Computed values

We ran DFT-LDA on zinc blende AlSb (pressure: 6 GPa) and found that its molar heat capacity at constant pressure and 300 K is 44.48 J/(mol K) and its S at 298.15 K is 64.62 J/(mol K). Experimentally, AlSb (zincblende, F-43m) at ambient pressure has a heat capacity of 46.4 J/(mol K) (298.15 K) and a standard entropy of 63 J/(mol K) (298 K).